- chalcopyrite ZnSnAs<sub>2</sub> (No. 122): r²SCAN+rVV10 lowest Γ-point optical vibrational wavenumber 63 cm⁻¹, frequency of the highest optical mode at the Γ point (LO–TO splitting included) 252 cm⁻¹
- SrAg<sub>2</sub>Sn<sub>2</sub>Te<sub>4</sub> (No. 166): r²SCAN+rVV10 lowest Γ-point optical vibrational wavenumber 24 cm⁻¹, frequency of the highest optical mode at the Γ point (LO–TO splitting included) 160 cm⁻¹